Li$_{3}$PSeS$_{3}$ in Amm2
functional: MACE-MPA-0+D3(BJ) (machine-learned potential)
conventional cell volume: 615.9 Å³
number of atoms in the cell: 32

MgBaSO in Cmcm
functional: DFT (r2SCAN)
conventional cell volume: 327.4 Å³
number of atoms in the cell: 16

Y4NiGa3 in Pmm2
functional: DFT (r2SCAN)
unit cell volume: 183.8 Å³
number of atoms in the cell: 8

Cu2FeRuS4 in I-42m
functional: DFT (r2SCAN)
cell volume (16 atoms): 284.6 Å³

Al$_{4}$RhLi$_{3}$ in Im$\bar{3}$m
functional: DFT (r2SCAN)
cell volume V (16 atoms): 221.1 Å³

Y$_{4}$As$_{2}$PS in P2/m
functional: DFT (r2SCAN)
conventional cell volume (8 atoms): 186.8 Å³

Tl$_{2}$Pt$_{3}$Sr in P6/mmm
functional: optB88-vdW
unit-cell volume (Z = 1): 133.7 Å³

AlLiSi in P4/nmm
functional: DFT (r2SCAN)
volume of the unit cell (Z = 2): 106.5 Å³

niobium trialuminide in P4/mmm
functional: HISS
volume of the unit cell (Z = 1): 66.15 Å³

Zn5S4Se in R3m
functional: MACE-MPA-0 (machine-learned potential)
unit-cell volume (hexagonal axes): 626.4 Å³
number of formula units Z: 3

AgAuRhY in Pmmm
functional: vdW-DF3-opt2
unit cell volume (Z = 1): 72.12 Å³

MoHf$_{3}$N$_{6}$ in P$\bar{6}$2m
functional: DFT (r2SCAN)
conventional cell volume (10 atoms): 148.2 Å³

GdHS in P$\bar{6}$m2
functional: DFT (r2SCAN)
cell volume (3 atoms): 47.10 Å³

W$_{2}$SO$_{5}$ in P4mm
functional: TM
remark: doubtful: it relaxed to a cell whose proportions differ from the given one's by over 8%
volume of the unit cell (Z = 1): 141.0 Å³
volume per atom: 17.62 Å³

Li2Cr3SbO8 in P4332
functional: r2SCAN+U
unit-cell volume (Z = 4): 591.9 Å³

Sc5InN6 in C2/m
functional: PET-MAD-S 1.6+D3(BJ) (machine-learned potential)
unit cell volume (Z = 2): 272.7 Å³
volume per atom: 11.36 Å³

HgBaAsH in P4/nmm
functional: DFT (r2SCAN)
unit-cell volume (8 atoms): 184.9 Å³

trigonal BaSi2 in P-3m1
functional: PET-OMat-S (machine-learned potential)
unit cell volume: 77.22 Å³
number of atoms in the cell: 3

Ag$_{2}$AuZr in I$\bar{4}$m2
functional: r2SCAN-L
unit cell volume: 149.3 Å³
number of formula units Z: 2
volume per atom: 18.67 Å³

LiNaO$_{2}$ in P6$_{3}$/mmc
functional: DFT (PBEsol)
cell volume V (8 atoms): 81.23 Å³

Tl$_{2}$Au$_{2}$I$_{3}$Br$_{5}$ in P1
functional: rVV10
unit cell volume (12 atoms): 425.9 Å³

Sn$_{2}$CdPb$_{3}$Se$_{6}$ in Cmmm
functional: DFT (PBEsol)
unit cell volume (24 atoms): 639.8 Å³

MoTe$_{3}$SeBr in P$\bar{1}$
functional: r2SCAN+rVV10
unit cell volume (Z = 2): 351.5 Å³

NbScSr$_{2}$O$_{6}$ in Fm$\bar{3}$m
functional: optB88-vdW
volume of the conventional unit cell: 538.8 Å³
number of atoms in the cell: 40
volume per atom: 13.47 Å³